{"formula": "Zr3NbC4", "sg": "R-3m", "xc": "DFT-r2SCAN", "remark": "metallic, and in good metals electrons carry most of the heat", "Pugh ratio (K/G)": 1.34, "vl [km s⁻¹]": 8.55, "speed of sound (transverse waves) [km s⁻¹]": 5.23, "Debye-averaged speed of sound [km s⁻¹]": 5.78, "Debye temp. [K]": 740, "theoretical minimum κL [W/m-K]": 2.0}
{"formula": "LaRuGeO", "sg": "P4/nmm", "xc": "r²SCAN+rVV10", "mean Bader basin volume V_Bader of La [Å³]": 19.8, "mean Bader basin volume V_Bader of Ru [Å³]": 19.5, "mean Bader basin volume V_Bader of Ge [Å³]": 20.1, "mean Bader basin volume V_Bader of O [Å³]": 14.1}